- inverse spinel Cd2SnO4 (space group Imma): r2SCAN total spin moment 0.00 μB/formula unit
- TaWCo$_4$ (space group Cmmm, no. 65): PBEsol (remark: another spin order may be lower) total spin moment 2.33 μB/formula unit